First-principles data

Ni3Co5 (space group Cmmm) was studied in r²SCAN, where its total magnetic moment equals 11.26 μB per formula unit. Within r²SCAN, MgWO4·H2O (space group C2/c) is found to have a total magnetic moment of 0.00 μB per formula unit. MnKCsH6 (space group F-43m) was studied in HSE06 (remark: another spin order may be lower), where its total magnetic moment equals 3.00 μB per formula unit. Within r²SCAN, CsRb3Cu2O4 (space group Amm2) (remark: another spin order may be lower) is found to have a total magnetic moment of 2.0 μB per formula unit. Ga2NiDy (space group Cmcm) was studied in r²SCAN (remark: 4f moments left out), where its total magnetic moment equals 0.00 μB per formula unit. Within r2SCAN+rVV10, Nb4S9 (space group P3m1) (remark: the magnetic order is undecided) is found to have a total magnetic moment of 0.00 μB per formula unit. AgLaSr2 (space group P4mm) was studied in r²SCAN, where its total magnetic moment equals 0.67 μB per formula unit. Within r2SCAN+rVV10, Bi3Se4 (space group R-3m) is found to have a total magnetic moment of 0.00 μB per formula unit. Within r²SCAN, TlMoCs2F6 (space group Fm-3m) is found to have a total magnetic moment of 3.0 μB per formula unit. Within MS0, Co2FeHf3 (space group P4/mmm) (remark: doubtful; another spin order may be lower) is found to have a total magnetic moment of 2.09 μB per formula unit. Sn4ZnFe2 (space group R-3m) was studied in r²SCAN (remark: not the ground state), where its total magnetic moment equals 4.36 μB per formula unit. Within r²SCAN, Ga3CuNd3 (space group C2/m) (remark: 4f moments left out) is found to have a total magnetic moment of 0.00 μB per formula unit. Within r²SCAN, Be3Ni2Y (space group P6/mmm) is found to have a total magnetic moment of 0.00 μB per formula unit. Within r²SCAN, Zn5RuNi4 (space group Pmmm) is found to have a total magnetic moment of 0.00 μB per formula unit. Rb2KScF6 (space group I4/m) was studied in r²SCAN, where its total magnetic moment equals 0.00 μB per formula unit. Within r²SCAN, Mn5V6Si (space group Immm) is found to have a total magnetic moment of 0.66 μB per formula unit. Within r²SCAN, La2SiO4 (space group Cmcm) is found to have a total magnetic moment of 0.00 μB per formula unit. Within PBEsol, Cu3Ni12Co (space group P4/mmm) (remark: another spin order may be lower) is found to have a total magnetic moment of 8.13 μB per formula unit. Within r2SCAN+rVV10, SnPt4CoSe12 (space group C2/m) is found to have a total magnetic moment of 0.00 μB per formula unit. Within r²SCAN, MnAl3Ge (space group F-43m) (remark: the magnetic order is undecided) is found to have a total magnetic moment of 0.85 μB per formula unit. Within HSE06, ThZn2Ge4O12 (space group P4/nbm) is found to have a total magnetic moment of 0.00 μB per formula unit. In2VTi (space group P4/mmm) was studied in r²SCAN, where its total magnetic moment equals 0.00 μB per formula unit. Within r2SCAN+rVV10, CrCuAs2S6 (space group C2/c) (remark: the magnetic order is undecided) is found to have a total magnetic moment of 3.0 μB per formula unit. Within r2SCAN+rVV10, KCeFeS3 (space group Cmcm) is found to have a total magnetic moment of 0.00 μB per formula unit.